Computed values

Ca3Ga2Sb4 (C2/c, no. 15) by r²SCAN → unit cell volume 1072 Å³, number of atoms in the cell 36
Pt3NiGe4 (Pm, no. 6) by PET-OMat-S (machine-learned potential) → unit-cell volume (Z = 1) 128.8 Å³
ScMnS2 (P4/mmm, no. 123) by LDA → volume of the conventional unit cell (Z = 1) 62.44 Å³
AgCd2AlTe4 (I-4) by r²SCAN → volume of the conventional unit cell 526.1 Å³, number of formula units Z 2, volume per atom 32.88 Å³